Q: What does DFT-r2SCAN give for the (100) surface of MnFe6Al (space group Cmmm)?
A: The specific surface energy is 2.36 J m⁻².